{"compound": "BaAl2Sb2", "space_group": "R-3m, No. 166", "method": "r2SCAN+rVV10", "main component Vzz of the EFG tensor at Ba [×10²¹ V/m²]": -1.25, "electric field gradient asymmetry η at the barium nucleus": 0.00, "size of the Ba NMR quadrupolar coupling CQ [MHz]": 7.15, "highest pure quadrupole resonance frequency of barium [MHz]": 3.58, "main component Vzz of the EFG tensor at Al [×10²¹ V/m²]": -2.62, "electric field gradient asymmetry η at the aluminum nucleus": 0.00}
{"compound": "TiVCr", "space_group": "Cmcm, No. 63", "method": "r²SCAN", "main component Vzz of the EFG tensor at Ti [×10²¹ V/m²]": -1.28, "electric field gradient asymmetry η at the titanium nucleus": 0.26, "size of the Ti NMR quadrupolar coupling CQ [MHz]": 7.66, "highest pure quadrupole resonance frequency of titanium [MHz]": 1.63, "main component Vzz of the EFG tensor at V [×10²¹ V/m²]": 0.40, "electric field gradient asymmetry η at the vanadium nucleus": 0.85}